RbCaAs (P4/nmm) | PBE | unit cell volume (6 atoms): 214.4 Å³
WMo2 (No. 164) | PET-OMat-S (machine-learned potential) | unit cell volume (3 atoms): 47.75 Å³ | volume per atom: 15.92 Å³